First-principles data

[r2SCAN+U] PdNi2O4 (#65): Ni rms displacement from equilibrium along a, ⟨u_a²⟩^(1/2), at 298 K = 0.070 angstrom, u_rms(Ni) along b at 298 K = 0.070 angstrom, rms thermal displacement of Ni atoms parallel to c at 298 K = 0.063 angstrom, Pd rms displacement from equilibrium along a, ⟨u_a²⟩^(1/2), at 298 K = 0.060 angstrom, u_rms(Pd) along b at 298 K = 0.051 angstrom, rms thermal displacement of Pd atoms parallel to c at 298 K = 0.047 angstrom